First-principles data

tetragonal cesium copper bromide CsCuBr2 [P4/nmm] was studied in r2SCAN+rVV10, where its conventional cell volume equals 245.2 Å³, its number of formula units Z equals 2 and its volume per atom equals 30.65 Å³. orthorhombic zinc sulfide ZnS [Imm2] was studied in PET-OMAD-S+D3(BJ) (machine-learned potential), where its conventional cell volume (Z = 2) equals 74.72 Å³. tetragonal strontium rhodium iridium phosphide SrRhIrP2 [I-4m2] was studied in r²SCAN, where its conventional cell volume (10 atoms) equals 185.7 Å³. monoclinic AlB4N3As2 [Cm] was studied in GFN1-xTB (tight binding) (remark: doubtful: it relaxed to a cell whose proportions differ from the given one's by over 8%), where its conventional cell volume (20 atoms) equals 243.7 Å³. Be [P63/mmc] was studied in PBE, where its conventional cell volume equals 15.80 Å³ and its number of atoms in the cell equals 2. Within PBE, trigonal BaAlGeH [P3m1] is found to have a conventional cell volume (Z = 1) of 87.25 Å³. zinc-blende TiC was studied in PBEsol, where its conventional cell volume equals 103.0 Å³, its number of formula units Z equals 4 and its volume per atom equals 12.88 Å³. B20 OsSi was studied in r²SCAN, where its conventional cell volume (8 atoms) equals 108.2 Å³ and its volume per atom equals 13.52 Å³.